Computed values

Calculations on electrons in the conduction band of tungsten trioxide (WO3) in Im-3, No. 204 with r2SCAN + SOC (remark: The undoped crystal's own electrons and holes change the coefficient by 10 μV/K or more up to 10¹⁸ per cm³ at 900 K, and the second set's often at heavier doping and lower temperature too. Those values hang on the gap, and on giving electrons and holes the same relaxation time. r2SCAN usually makes a gap too narrow. HSE06 gives these bands a gap of 1.89 eV) yield a peak τ-scaled power factor σS²/τ at 300 K of 22 ×10¹⁰ W/(m K² s), a peak τ-scaled power factor σS²/τ at 600 K of 59 ×10¹⁰ W/(m K² s) and a peak τ-scaled power factor σS²/τ at 900 K of 95 ×10¹⁰ W/(m K² s). With HSE06 + SOC, we obtain for electrons in the conduction band of ordered Ge0.125Si0.875O2 in P3121, No. 152 a peak τ-scaled power factor σS²/τ at 300 K of 2.9 ×10¹⁰ W/(m K² s), a peak τ-scaled power factor σS²/τ at 600 K of 8.6 ×10¹⁰ W/(m K² s) and a peak τ-scaled power factor σS²/τ at 900 K of 15 ×10¹⁰ W/(m K² s).